Q: What does DFT-r2SCAN give for Hf$_3$NbZn$_2$ intermetallic in P4/mmm, tetragonal (remark: elastically unstable)?
A: The elastic constant (C11) is 120 GPa, the elastic constant (C12) is 156 GPa, the elastic constant (C13) is 104 GPa, the elastic constant (C33) is 135 GPa, the elastic constant (C44) is 76.2 GPa and the elastic constant (C66) is 68.5 GPa.

Q: What does DFT-r2SCAN give for Hf3TaC4 in Cmmm?
A: The elastic constant (C44) is 205 GPa, the elastic constant (C55) is 230 GPa and the elastic constant (C66) is 206 GPa.

Q: What does r2SCAN+rVV10 give for TeSe$_2$ in P1, triclinic?
A: The elastic constant (C11) is 27.5 GPa, the elastic constant (C12) is 21.4 GPa, the elastic constant (C13) is 9.8 GPa, the elastic constant (C22) is 73.0 GPa, the elastic constant (C23) is 24.1 GPa and the elastic constant (C33) is 23.5 GPa.

Q: What does DFT-r2SCAN give for the yttrium nickel indium germanide Y$_3$NiIn$_3$Ge$_2$ in P$\bar{6}$2m, hexagonal?
A: The elastic constant (C11) is 127 GPa, the elastic constant (C12) is 60.1 GPa, the elastic constant (C13) is 53.0 GPa, the elastic constant (C33) is 147 GPa and the elastic constant (C44) is 64.3 GPa.

Task: estimate the DFT-r2SCAN result for the calcium yttrium bismuth oxide CaY$_2$BiO$_6$ in R3, rhombohedral.
Answer: elastic constant (C11) 220 GPa, elastic constant (C12) 112 GPa, elastic constant (C13) 80.7 GPa, elastic constant (C33) 145 GPa, elastic constant (C44) 56.2 GPa and elastic constant (C14) 2.9 GPa

Q: What does r2SCAN and HSE06 give for MgRhF6 in P312?
A: The elastic constant (C11) is 103 GPa, the elastic constant (C12) is 44.9 GPa, the elastic constant (C13) is 53.7 GPa, the elastic constant (C33) is 129 GPa, the elastic constant (C44) is 55.4 GPa and the elastic constant (C15) is 5.9 GPa.

Task: estimate the r2SCAN+rVV10 result for the scandium telluride Sc$_2$Te$_3$ in C2/m, monoclinic.
Answer: elastic constant (C11) 83.8 GPa, elastic constant (C12) 20.8 GPa, elastic constant (C13) 25.0 GPa, elastic constant (C22) 83.9 GPa, elastic constant (C23) 24.9 GPa and elastic constant (C33) 74.4 GPa

Q: What does r2SCAN+U give for Mn$_2$As$_2$O$_7$ in C2/m, monoclinic?
A: The elastic constant (C44) is 62.4 GPa, the elastic constant (C55) is 49.0 GPa, the elastic constant (C66) is 35.8 GPa, the elastic constant (C15) is 9.4 GPa, the elastic constant (C25) is 19.0 GPa and the elastic constant (C35) is 9.6 GPa.

Task: estimate the DFT-r2SCAN result for VFeCoPt intermetallic in Pmmm, orthorhombic.
Answer: elastic constant (C11) 272 GPa, elastic constant (C12) 130 GPa, elastic constant (C13) 135 GPa, elastic constant (C22) 323 GPa, elastic constant (C23) 135 GPa and elastic constant (C33) 274 GPa

Q: What does DFT-r2SCAN give for Sc2RuGeSi in C2/m?
A: The elastic constant (C46) is -2.3 GPa.

Task: estimate the DFT-r2SCAN result for the thulium platinum silicide TmPtSi in Pnma, orthorhombic.
Answer: elastic constant (C11) 217 GPa, elastic constant (C12) 81.6 GPa, elastic constant (C13) 94.8 GPa, elastic constant (C22) 267 GPa, elastic constant (C23) 140 GPa and elastic constant (C33) 245 GPa

Task: estimate the r2SCAN+rVV10 result for C$_{10}$H$_{24}$BrN$_2$NaO$_5$ in C2, monoclinic.
Answer: elastic constant (C46) -0.5 GPa